| Compound | Symmetry | Functional | Result |
|---|---|---|---|
| orthorhombic CaCs2HgSb2 | Ibam | r2SCAN+rVV10 | shortest Hg–Sb distance 3.01 Å; shortest Ca–Sb distance 3.12 Å; shortest Cs–Sb distance 3.70 Å |
| orthorhombic Pt2RuY5 | Pbam | DFT (r2SCAN) | interband contribution to ε2 at 0.5 eV 75; interband contribution to ε2 at 0.75 eV 45; interband contribution to ε2 at 1 eV 34; interband contribution to ε2 at 1.25 eV 30; interband contribution to ε2 at 1.5 eV 23; interband contribution to ε2 at 2 eV 15 |